Calculated properties

Within r2SCAN+rVV10, K3Sm2ErSe6 (C2/m) (remark: 4f levels left out) is found to have an energy above hull of 2 meV/atom and a density of 5.04 g/cm³. Within r2SCAN meta-GGA, KTa5O13 (Pbcm) is found to have an energy above hull of 0.0 meV/atom, a cohesive energy of 7.15 eV/atom, a density of 7.47 g/cm³ and a formation energy with spin-orbit coupling of -3.064 eV/atom. As measured, InBr2 (Pnna) has a density of 4.22 g/cm³ (orthorhombic, 298 K). Within r2SCAN+rVV10, indium dibromide (InBr2) (Pnna) is found to have an energy above hull of 29 meV/atom, a cohesive energy of 2.76 eV/atom and a density of 4.40 g/cm³. Experimentally, Ca(BH4)2 (phase not stated) has a density of 1.069 g/cm³. Within r2SCAN meta-GGA, alpha′-calcium borohydride is found to have an energy above hull of 27 meV/atom, a cohesive energy of 3.39 eV/atom and a density of 1.05 g/cm³. MnGe5Cl12 (C2/m) was studied in r2SCAN+U+rVV10, where its energy above hull equals 78 meV/atom and its density equals 3.12 g/cm³. Ba2NpF8 (C2/m) was studied in r2SCAN+U, where its energy above hull equals 3 meV/atom and its density equals 6.43 g/cm³. Within r2SCAN meta-GGA, Ag2Mg3(AsO4)3 (C2/c) is found to have an energy above hull of 0.0 meV/atom, a cohesive energy of 4.43 eV/atom and a density of 4.72 g/cm³. Within r2SCAN+rVV10, C11H10O2 (P-1) is found to have an energy above hull of 159 meV/atom, a cohesive energy of 5.15 eV/atom and a density of 1.40 g/cm³. Cs2SrV2O7 (C2/c) was studied in r2SCAN meta-GGA, where its energy above hull equals 0.0 meV/atom, its cohesive energy equals 5.44 eV/atom and its density equals 4.07 g/cm³. Within r2SCAN meta-GGA, Cu6OF11 (P1) is found to have an energy above hull of 40 meV/atom, a cohesive energy of 3.68 eV/atom and a density of 5.02 g/cm³. NaLi2NpCl6 (R3) was studied in r2SCAN+U, where its energy above hull equals 46 meV/atom and its density equals 3.39 g/cm³. Pb2GaSbS5 (Cmc2_1) was studied in r2SCAN meta-GGA, where its energy above hull equals 25 meV/atom, its cohesive energy equals 3.47 eV/atom, its density equals 5.81 g/cm³ and its formation energy with spin-orbit coupling equals -0.549 eV/atom. Ba2CoF6 (C2/m) was studied in r2SCAN+U, where its energy above hull equals 62 meV/atom and its density equals 5.30 g/cm³. Within r2SCAN+rVV10, AgPdCl6 (C2/c) is found to have an energy above hull of 0.0 meV/atom, a cohesive energy of 2.52 eV/atom and a density of 3.73 g/cm³. Ba2Zn2AsPO (Cm) was studied in r2SCAN meta-GGA, where its energy above hull equals 37 meV/atom, its cohesive energy equals 3.70 eV/atom and its density equals 5.65 g/cm³. Within r2SCAN meta-GGA, cesium chlorochromate (CsCrO3Cl) (Pnma) is found to have an energy above hull of 0.0 meV/atom, a cohesive energy of 4.24 eV/atom and a density of 3.41 g/cm³.